| Formula | Symmetry | Functional | Result |
|---|---|---|---|
| K3AuC4N4 | R3c, rhombohedral | DFT-PBEsol | volume of the conventional unit cell (hexagonal axes, 72 atoms) 1440 Å³; volume per atom 20.00 Å³ |
| SnGeC3Si | Cm, monoclinic | SevenNet-0 (machine-learned potential) | volume of the conventional unit cell (Z = 2) 153.9 Å³; volume per atom 12.83 Å³ |
| intermetallic Hf8Ag2CuNi | I4/mmm, tetragonal | MS-B86bl | volume of the conventional unit cell 457.7 Å³; number of formula units Z 2; volume per atom 19.07 Å³ |
| intermetallic Ni3CuAl3 | R3m, rhombohedral | SevenNet-0 (machine-learned potential) | volume of the conventional unit cell (hexagonal axes) 273.4 Å³; number of atoms in the cell 21 |
| LaCuNiGe2 (lanthanum copper nickel germanide) | I-4m2, tetragonal | DFT (r2SCAN) | volume of the conventional unit cell (10 atoms) 176.4 Å³ |
| TiWVC (titanium tungsten vanadium carbide) | P63mc, hexagonal | DFT-PBEsol | volume of the conventional unit cell (8 atoms) 102.6 Å³ |
| WCo3B2 (tungsten cobalt boride) | R-3m, rhombohedral | DFT (r2SCAN) | volume of the conventional unit cell (hexagonal axes) 503.8 Å³; number of atoms in the cell 54 |
| intermetallic Co3AgCu4 | Cm, monoclinic | EAM (force field) | volume of the conventional unit cell 198.8 Å³; number of atoms in the cell 16; volume per atom 12.42 Å³ |